{"compound": "copper(I) tetracyanoborate", "space_group": "No. 215", "method": "r²SCAN", "Froehlich coupling parameter of the electron polaron": 0.533, "e⁻ polaron binding energy [meV]": 35, "dimensionless Fröhlich hole–phonon coupling constant": 0.602, "hole polaron stabilization energy [meV]": 40, "averaged LO-phonon energy ELO [meV]": 66}
{"compound": "marcasite iron ditelluride", "space_group": "No. 58", "method": "r²SCAN", "Froehlich coupling parameter of the electron polaron": 0.303, "e⁻ polaron binding energy [meV]": 11, "polaron mass for electrons [m₀]": 1.6, "dimensionless Fröhlich hole–phonon coupling constant": 0.170, "hole polaron stabilization energy [meV]": 5.9, "hole-polaron mass m_pol [m₀]": 0.44}